Simulation summary

In3AsSb2 in P3m1 by MACE-MPA-0 (machine-learned potential) -> unit cell volume 203.8 Å³, number of atoms in the cell 6
CaHgSb in P-62m by PBEsol -> unit cell volume (9 atoms) 243.2 Å³
Ba2LaCu2NbO8 in I4/mcm by r2SCAN -> unit cell volume 758.8 Å³, number of atoms in the cell 56
BeBrCl in Ima2 by PET-OMAD-S+D3(BJ) (machine-learned potential) -> unit cell volume (12 atoms) 273.0 Å³, volume per atom 22.75 Å³
Na2H6SeSO10 in P1 by PBEsol -> unit cell volume 224.2 Å³, number of formula units Z 1
alpha-FeP4 by RPBE -> unit cell volume 444.0 Å³, number of formula units Z 6
Ba2SnTiO6 in P4/mmm by SevenNet-l3i5 (machine-learned potential) -> unit cell volume (Z = 1) 138.9 Å³
Ca4TeSI2 in P2/m by HSE06 -> unit cell volume 242.3 Å³, number of atoms in the cell 8
Tl2CdF4 in C2/m by r2SCAN -> unit cell volume 270.1 Å³, number of formula units Z 2
Sr4CuAuBi2 in P4/mmm by MN15 -> unit cell volume 253.9 Å³, number of formula units Z 1, volume per atom 31.73 Å³
YCoHfN3 in Pnma by r2SCAN -> unit cell volume (Z = 4) 272.6 Å³
ScNaO2 in R-3m by HSE06 -> unit cell volume (hexagonal axes, 12 atoms) 170.2 Å³, volume per atom 14.19 Å³
YCr2Ga2C in P4/mmm by PBEsol -> unit cell volume (Z = 1) 84.14 Å³, volume per atom 14.02 Å³
YNiIr4 in P-6m2 by r2SCAN -> unit cell volume (Z = 1) 98.70 Å³
Sc3AuIn2Al3 in P-62m by r2SCAN -> unit cell volume 178.5 Å³, number of formula units Z 1, volume per atom 19.83 Å³
CsCl-type CoAl by PBEsol -> unit cell volume (2 atoms) 22.66 Å³